trigonal Cl2HN3Sr6 (P-3m1) was studied in r²SCAN, where its energy offset between the first and second valence bands equals 0.00 eV.